{"formula": "Nb2Ru", "sg": "I4/mmm, No. 139", "xc": "PBEsol+DMFT", "electronic heat capacity coefficient γ [mJ/(mol K²)]": 8.043}
{"formula": "Ir2PtNi", "sg": "I-4m2", "case": "-0.75% biaxial strain in the (001) plane", "xc": "PBEsol+DMFT", "electronic heat capacity coefficient γ [mJ/(mol K²)]": 14.324}
{"formula": "AgCo4", "sg": "I4/m, No. 87", "case": "(001) biaxial strain, ε = +1.5%", "xc": "PBEsol+DMFT", "electronic heat capacity coefficient γ [mJ/(mol K²)]": 102.35}
{"formula": "MgPt2Ni (100) surface", "sg": "I4/mmm, No. 139", "case": "3.9 Å thick film", "xc": "PBEsol+DMFT", "electronic heat capacity coefficient γ [mJ/(mol K²)]": 13.912}
{"formula": "Pt2Ni3 (110) surface", "sg": "I4/mmm, No. 139", "case": "5.7 Å thick film", "xc": "PBEsol+DMFT", "electronic heat capacity coefficient γ [mJ/(mol K²)]": 77.60}
{"formula": "Co2AlGa2", "sg": "P-3m1, No. 164", "xc": "PBEsol+DMFT", "electronic heat capacity coefficient γ [mJ/(mol K²)]": 15.595}
{"formula": "Hf5FeAg4", "sg": "P4/mmm", "xc": "PBEsol+DMFT", "electronic heat capacity coefficient γ [mJ/(mol K²)]": 27.69}
{"formula": "1T-MoTe2", "sg": "P-3m1, No. 164", "case": "keeping the VTe2 lattice", "xc": "PBEsol+DMFT", "electronic heat capacity coefficient γ [mJ/(mol K²)]": 4.815}
{"formula": "VSn2Se6", "sg": "C2/m", "case": "+3% uniaxial strain along [010]", "xc": "PBEsol+DMFT", "electronic heat capacity coefficient γ [mJ/(mol K²)]": 35.208}
{"formula": "Zr2TiVS8", "sg": "P-3m1, No. 164", "case": "under 2 GPa pressure", "xc": "PBEsol+DMFT", "electronic heat capacity coefficient γ [mJ/(mol K²)]": 37.80}
{"formula": "Mg3Pt6CoNi2", "sg": "C2/m", "xc": "PBEsol+DMFT", "electronic heat capacity coefficient γ [mJ/(mol K²)]": 93.79}
{"formula": "YTi2Co2", "sg": "I4/mmm, No. 139", "xc": "PBEsol+DMFT", "electronic heat capacity coefficient γ [mJ/(mol K²)]": 11.165}
{"formula": "VSn2S4Se2", "sg": "C2/m, No. 12", "case": "atomically thin sheet, thickness 1 layer", "xc": "PBEsol+DMFT", "electronic heat capacity coefficient γ [mJ/(mol K²)]": 41.166}
{"formula": "Pd", "sg": "Fm-3m, No. 225", "experimental value": "Sommerfeld coefficient = 9.42 mJ/(mol K²) (low-temperature calorimetry)", "xc": "PBEsol+DMFT", "electronic heat capacity coefficient γ [mJ/(mol K²)]": 6.929}
{"formula": "Ti3Se", "sg": "Cmcm", "xc": "PBEsol+DMFT", "electronic heat capacity coefficient γ [mJ/(mol K²)]": 8.796}
{"formula": "TiNi2Ga", "sg": "P4/mmm, No. 123", "xc": "PBEsol+DMFT", "electronic heat capacity coefficient γ [mJ/(mol K²)]": 9.720}
{"formula": "RhCoNi2Pt2", "sg": "Cm, No. 8", "xc": "PBEsol+DMFT", "electronic heat capacity coefficient γ [mJ/(mol K²)]": 85.86}
{"formula": "Y3Fe4Ga4 (001) surface", "sg": "I-43m, No. 217", "case": "7.3 Å thick film", "xc": "PBEsol+DMFT", "electronic heat capacity coefficient γ [mJ/(mol K²)]": 60.03}
{"formula": "Sc2ZrCoCu2Al3 (010) surface", "sg": "Amm2, No. 38", "case": "5.7 Å thick film", "xc": "PBEsol+DMFT", "electronic heat capacity coefficient γ [mJ/(mol K²)]": 18.837}
{"formula": "NbWPt2", "sg": "Pmmm, No. 47", "xc": "PBEsol+DMFT", "electronic heat capacity coefficient γ [mJ/(mol K²)]": 8.192}
{"formula": "Ni2Si (111) surface", "sg": "Fm-3m, No. 225", "case": "6.1 Å thick film", "xc": "PBEsol+DMFT", "electronic heat capacity coefficient γ [mJ/(mol K²)]": 2.808}
{"formula": "Rh2Ga2Sn", "sg": "P-3m1, No. 164", "xc": "PBEsol+DMFT", "electronic heat capacity coefficient γ [mJ/(mol K²)]": 6.750}
{"formula": "Nb3Au", "sg": "Pm-3n", "experimental value": "Sommerfeld coefficient = 22.84 mJ/(mol K²) (A15)", "xc": "PBEsol+DMFT", "electronic heat capacity coefficient γ [mJ/(mol K²)]": 20.500}
{"formula": "ScTi5Zn7", "sg": "R3m, No. 160", "xc": "PBEsol+DMFT", "electronic heat capacity coefficient γ [mJ/(mol K²)]": 56.28}
{"formula": "Pb2NiN2", "sg": "Fmmm, No. 69", "xc": "PBEsol+DMFT", "electronic heat capacity coefficient γ [mJ/(mol K²)]": 13.930}
{"formula": "LiRhTe2", "sg": "P-3m1, No. 164", "xc": "PBEsol+DMFT", "electronic heat capacity coefficient γ [mJ/(mol K²)]": 2.588}
{"formula": "TaNbAs2", "sg": "Pc, No. 7", "xc": "PBEsol+DMFT", "remark": "doubtful: differences from other cells or methods may come from unequal k-meshes, smearings or other settings", "electronic heat capacity coefficient γ [mJ/(mol K²)]": 0.368}
{"formula": "Ta3Ru2In3", "sg": "P-62m, No. 189", "xc": "PBEsol+DMFT", "electronic heat capacity coefficient γ [mJ/(mol K²)]": 9.232}
{"formula": "ZrNi7", "sg": "P-6m2, No. 187", "xc": "PBEsol+DMFT", "electronic heat capacity coefficient γ [mJ/(mol K²)]": 61.688}
{"formula": "RuCo5Cu2", "sg": "Immm, No. 71", "case": "shear strain of +4.5% between the [001] and [100] directions", "xc": "PBEsol+DMFT", "electronic heat capacity coefficient γ [mJ/(mol K²)]": 134.32}
{"formula": "ZrNbSb", "sg": "I4/mmm", "xc": "PBEsol+DMFT", "electronic heat capacity coefficient γ [mJ/(mol K²)]": 4.071}
{"formula": "Hf2CoPd3Ge3", "sg": "Amm2", "case": "on the lattice of Ti2CoPd3Ge3", "xc": "PBEsol+DMFT", "electronic heat capacity coefficient γ [mJ/(mol K²)]": 25.074}